First-principles data

Mo3W2Al (P4/mmm) was studied in PET-OMat-S (machine-learned potential), where its energy of formation equals -0.02 eV/atom.